First-principles data

According to r2SCAN+rVV10, rhombohedral Ti2Te3 [R-3c, No. 167] has a formation energy of -0.84 eV per atom.
At the DFT (r2SCAN) level, Bi4O4Se3 [Amm2] shows a formation energy of -0.90 eV per atom.
At the MS-B86bl level, rhombohedral InSbO3 [R3m, No. 160] shows a formation energy of -1.26 eV per atom.
At the r2SCAN+rVV10 level, Zn35PtTe36 [Pmm2] shows a formation energy of -0.50 eV per atom.